First-principles data

Crystal, Space group, Theory, Result
CuZr2O5, P-1, r2SCAN+U+rVV10, largest site-resolved magnetic moment 0.63 μB; saturation magnetic polarisation Js 0.00 T; energy advantage of parallel spin alignment over the best alternative arrangement -98 meV per magnetic atom
tetragonal NbAs(001)/hcp Os(0001) interface, -, r2SCAN+rVV10, shortest nearest-neighbour distance across the interface 2.63 angstrom